ZrTi₃Pd₁₂ (No. 123) by r2SCAN meta-GGA → reflectance at 450 nm 57 %, reflectance at 550 nm 68 %, reflectance at 633 nm 66 %, reflectance at 650 nm 65 %
Sc₂Rh₅AuB₂ (No. 127) by r2SCAN meta-GGA → reflectance at 450 nm 51 %, reflectance at 550 nm 57 %, reflectance at 633 nm 59 %, reflectance at 650 nm 60 %
YTe₂ (No. 71) by r2SCAN+rVV10 → reflectance at 450 nm 27 %, reflectance at 550 nm 27 %, reflectance at 633 nm 40 %, reflectance at 650 nm 41 %
Hf₇Co₂Bi₂ (No. 44) by r2SCAN meta-GGA → reflectance at 450 nm 49 %, reflectance at 550 nm 47 %, reflectance at 633 nm 49 %, reflectance at 650 nm 50 %
Sr₂Rh₂Cu₃ (No. 12) by r2SCAN meta-GGA → reflectance at 450 nm 50 %, reflectance at 550 nm 52 %, reflectance at 633 nm 56 %, reflectance at 650 nm 57 %
Y₂Cu₄ZnGe₃ (No. 115) by r2SCAN meta-GGA → reflectance at 450 nm 47 %, reflectance at 550 nm 47 %, reflectance at 633 nm 46 %, reflectance at 650 nm 48 %
Mg₃HfIn₄ (No. 139) by r2SCAN meta-GGA → reflectance at 450 nm 70 %, reflectance at 550 nm 67 %, reflectance at 633 nm 65 %, reflectance at 650 nm 65 %
K4MgCdSn2 (P-6m2) by r2SCAN meta-GGA → reflectance at 450 nm 51 %, reflectance at 550 nm 48 %, reflectance at 633 nm 46 %, reflectance at 650 nm 44 %
Mg₂RhGa₈ (No. 123) by r2SCAN meta-GGA → reflectance at 450 nm 77 %, reflectance at 550 nm 79 %, reflectance at 633 nm 77 %, reflectance at 650 nm 77 %
Fe₂Rh₃Pd (No. 123) by r2SCAN meta-GGA → reflectance at 450 nm 60 %, reflectance at 550 nm 61 %, reflectance at 633 nm 63 %, reflectance at 650 nm 63 %
La₅Ga₅Al₂ (No. 12) by r2SCAN meta-GGA → reflectance at 450 nm 53 %, reflectance at 550 nm 53 %, reflectance at 633 nm 56 %, reflectance at 650 nm 56 %
Ba₄SrB₃N₆ (No. 229) by r2SCAN meta-GGA → reflectance at 450 nm 13 %, reflectance at 550 nm 9 %, reflectance at 633 nm 10 %, reflectance at 650 nm 11 %
NbRuPd (No. 12) by r2SCAN meta-GGA → reflectance at 450 nm 59 %, reflectance at 550 nm 60 %, reflectance at 633 nm 62 %, reflectance at 650 nm 62 %
Na₃Cd₂IrO₆ (No. 12) by r2SCAN meta-GGA → reflectance at 450 nm 14 %, reflectance at 550 nm 15 %, reflectance at 633 nm 13 %, reflectance at 650 nm 13 %
Pt₁₂ZnSb₃ (No. 123) by r2SCAN meta-GGA → reflectance at 450 nm 62 %, reflectance at 550 nm 62 %, reflectance at 633 nm 56 %, reflectance at 650 nm 56 %
Ta₃Mo₂Au (No. 123) by r2SCAN meta-GGA → reflectance at 450 nm 54 %, reflectance at 550 nm 58 %, reflectance at 633 nm 59 %, reflectance at 650 nm 59 %
CaAu5In2 (Immm) by r2SCAN meta-GGA → reflectance at 450 nm 69 %, reflectance at 550 nm 72 %, reflectance at 633 nm 75 %, reflectance at 650 nm 75 %
Rb₂RhBr₂Cl₄ (No. 139) by r2SCAN+rVV10 → reflectance at 450 nm 24 %, reflectance at 550 nm 16 %, reflectance at 633 nm 13 %, reflectance at 650 nm 13 %
HfTi₄Sn (No. 191) by r2SCAN meta-GGA → reflectance at 450 nm 53 %, reflectance at 550 nm 57 %, reflectance at 633 nm 57 %, reflectance at 650 nm 57 %
Cu₄Sn₂S₅ (No. 166) by r2SCAN meta-GGA → reflectance at 450 nm 44 %, reflectance at 550 nm 41 %, reflectance at 633 nm 33 %, reflectance at 650 nm 32 %
Sc₆BiP₄ (No. 63) by r2SCAN meta-GGA → reflectance at 450 nm 42 %, reflectance at 550 nm 43 %, reflectance at 633 nm 42 %, reflectance at 650 nm 41 %
Ir₄ZnB₃ (No. 47) by r2SCAN meta-GGA → reflectance at 450 nm 44 %, reflectance at 550 nm 41 %, reflectance at 633 nm 43 %, reflectance at 650 nm 43 %
La₂NiPt₃Al₄ (No. 115) by r2SCAN meta-GGA → reflectance at 450 nm 48 %, reflectance at 550 nm 57 %, reflectance at 633 nm 57 %, reflectance at 650 nm 57 %
Y₃NiIn₅ (No. 189) by r2SCAN meta-GGA → reflectance at 450 nm 51 %, reflectance at 550 nm 49 %, reflectance at 633 nm 49 %, reflectance at 650 nm 52 %